r²SCAN+SOC gives Nb2Ti2CN2 (space group Imm2) (on the lattice of Nb2Mo2CN2) a theoretical E<sub>g</sub> of 0.0 eV.
r²SCAN shifted to the HSE06 gap gives RbAgPtF<sub>6</sub> (space group P312, #149) an ordinary index n<sub>o</sub> at 589 nm (E ⊥ c) of 1.58 and a refractive index n<sub>c</sub> at 589 nm of 1.52.
r²SCAN+U predicts that MnHfO<sub>4</sub> (space group P2/c, #13) has an E_above_hull of 50 meV/atom, a theoretical density of 8.03 g/cm³ and a ΔE<sub>f</sub> with SOC of -2.815 eV/atom.
SOGGA gives scheelite cerium vanadate a magnetization M of 0.2 μB per atom.
r²SCAN+rVV10 predicts that GaPBr (space group R-3m, #166) has a hole eff. mass (ab plane) of 0.72 m0 and a m<sub>h</sub>* (∥ c) of 2.7 m0.
r²SCAN+rVV10 gives Cs4AuIBr2 (space group P2/m) a Bader volume averaged over Cs sites of 41.3 Å³, a Bader volume averaged over Au sites of 53.9 Å³, a Bader volume averaged over I sites of 61.2 Å³ and a Bader volume averaged over Br sites of 49.0 Å³.
r²SCAN+rVV10 predicts that SnF4 (space group I4/mmm) has a number of electrons in occupied 5s states per Sn atom of 0.5, a normalized first moment of the occupied Sn 5s projected density of states about the VBM of -6.01 eV, a number of electrons in occupied 5p states per Sn atom of 0.7, a normalized first moment of the occupied Sn 5p projected density of states about the VBM of -3.68 eV, a number of electrons in occupied 2p states per F atom of 5.6 and a normalized first moment of the occupied F 2p projected density of states about the VBM of -1.84 eV.
r²SCAN predicts that LaTa2O6 (space group P4/mmm) has a width of the transparency window above the lowest plasmon of 0.00 eV, a hyperbolic window width ΔE of 0.14 eV, a CIE 1976 a,b chroma of 5, a L* colour parameter of 29, an a* (redness/greenness) of 5 and a b* value of -2.
r²SCAN gives LaPtAl2Si (space group I4mm) (remark: metallic, and in good metals electrons carry most of the heat) a Pugh's ductility index (B/G) of 1.65, a longitudinal wave velocity of 5.22 km s⁻¹, a shear wave velocity of 3.02 km s⁻¹, a Debye velocity of 3.35 km s⁻¹, a T<sub>D</sub> of 371 K and a theoretical minimum κ<sub>L</sub> of 0.86 W/m·K.
r²SCAN gives PbCu<sub>2</sub>(TeO<sub>3</sub>)<sub>2</sub>Cl<sub>2</sub> (space group P2<sub>1</sub>, #4) a d<sub>NN</sub>(Te–O) of 1.88 Å, a d<sub>NN</sub>(Cu–O) of 1.92 Å, a d<sub>NN</sub>(Cu–Cl) of 2.30 Å and a d<sub>NN</sub>(Pb–O) of 2.47 Å.
r²SCAN predicts that PtZnGe (space group F-43m, #216) has a bare Drude plasma energy of 7.90 eV, a first (lowest) plasmon energy of 15.42 eV, a plasmonic figure of merit −ε′/ε″ at 633 nm of 2.4, a solar absorptance at zero transmittance of 25 %, a luminous transmittance of a 10 nm thick film of 54 % and an avg. Im ε<sub>inter</sub> for λ from 800 to 2500 nm of 25.
rev-vdW-DF2 predicts that CClN (space group Imm2, #44) has a directional harmonic mean hole mass ⟨1/m<sub>h</sub>*⟩⁻¹ of 1.545 m0.
r²SCAN and r²SCAN+rVV10 predicts that ordered CuIn<sub>0.5</sub>Al<sub>0.5</sub>Te<sub>2</sub> (space group I-4, #82) (remark: signs depend on the cell's orientation) has a linear EO (Pockels) coefficient r<sub>63</sub> of -4.41 pm/V, a linear EO (Pockels) coefficient r<sub>41</sub> of -4.37 pm/V, a linear EO (Pockels) coefficient r<sub>13</sub> of 0.65 pm/V and a linear EO (Pockels) coefficient r<sub>51</sub> of 0.62 pm/V.
GGA-PBEsol gives hcp nickel (+1.5% shear strain between [1-100] and [11-20]) (remark: without LO-TO splitting) an ω<sub>max</sub>(Γ) of 307 cm⁻¹.
HSE06+SOC predicts that Ag8SF6 (space group R-3) has an intrinsic thermopower at 600 K of -616 μV K⁻¹ and an intrinsic thermopower at 900 K of -449 μV K⁻¹.
r²SCAN+U+rVV10 predicts that NaNi<sub>2</sub>CoO<sub>6</sub> (space group Cm, #8) has a theoretical lowest direct bandgap of 1.93 eV.
r²SCAN+rVV10 gives Rb<sub>3</sub>Ce<sub>3</sub>TiS<sub>8</sub> (space group R-3m, #166) a μ_0M_s of 0.079 T and a spin polarisation P(E<sub>F</sub>) of 100 %.
r²SCAN predicts that MgRuO<sub>4</sub> (space group P2<sub>1</sub>/c, #14) has a u<sub>rms</sub>(Mg) along a at 298 K of 0.076 Å, a Mg rms displacement from equilibrium along b, ⟨u_b²⟩^(1/2), at 298 K of 0.081 Å, a square root of the c-axis mean-square displacement (MSD) of Mg at 298 K of 0.076 Å, a u<sub>rms</sub>(Ru) along a at 298 K of 0.067 Å, a Ru rms displacement from equilibrium along b, ⟨u_b²⟩^(1/2), at 298 K of 0.067 Å and a square root of the c-axis mean-square displacement (MSD) of Ru at 298 K of 0.069 Å.
r²SCAN predicts that the 121Sb Mössbauer spectrum of Pd7CuSb2 (space group I4/mmm) has a Sb isomer shift relative to InSb of 1.33 mm/s, a Sb quadrupole coupling constant of 3.74 mm/s, a V<sub>zz</sub> at the Sb nucleus of -8.54 ×10²¹ V/m² and an EFG asymmetry parameter η at the Sb site of 0.00.
r²SCAN predicts that BaZnO2 (space group Cmcm) (remark: without LO-TO splitting) has an ω<sub>max</sub>(Γ) of 645 cm⁻¹.
HSE gives the O 1s level in monoclinic silver carbonate a BE relative to the VBM of 529.44 eV.
r²SCAN predicts that Mg<sub>2</sub>Zn<sub>3</sub>Ga<sub>8</sub> (space group C2/m, #12) has an interband imaginary permittivity ε″ at 0.5 eV of 103, an interband imaginary permittivity ε″ at 0.75 eV of 81, an interband imaginary permittivity ε″ at 1 eV of 66, an interband imaginary permittivity ε″ at 1.25 eV of 62, an interband imaginary permittivity ε″ at 1.5 eV of 55 and an interband imaginary permittivity ε″ at 2 eV of 44.
HSE gives ordered K<sub>2</sub>Si<sub>0.5</sub>Ge<sub>0.5</sub>P<sub>2</sub> (space group I222, #23) (+1% uniaxial strain along [001]) a theoretical E<sub>g</sub> of 1.9 eV.
r²SCAN+rVV10 predicts that C<sub>9</sub>H<sub>8</sub>S<sub>3</sub> (space group P2<sub>1</sub>2<sub>1</sub>2<sub>1</sub>, #19) has a d<sub>NN</sub>(C–H) of 1.08 Å, a C–C nearest-neighbor distance of 1.39 Å and a d<sub>NN</sub>(C–S) of 1.65 Å.